First-principles data

## monoclinic BaAlBO4 in Cm
the RPA on formation and cohesion (on r2SCAN's orbitals) results
RPA atomization energy per atom: 6.06 eV/atom
formation energy in the random phase approximation: -3.14 eV/atom

## Te2O5 in P21
the RPA on formation and cohesion (on r2SCAN's orbitals) results
RPA atomization energy per atom: 3.42 eV/atom
formation energy in the random phase approximation: -1.03 eV/atom

## BeO in P42/mnm
the RPA on formation and cohesion (on r2SCAN's orbitals) results
RPA atomization energy per atom: 5.88 eV/atom
formation energy in the random phase approximation: -3.05 eV/atom
measured: BeO (P63mc): cohesive energy = 6.07 eV per atom (atomization enthalpy at 298 K, from measured heats, thermochemical cycle); BeO (α, P63mc): formation enthalpy = -145.4 kcal/mol (298 K)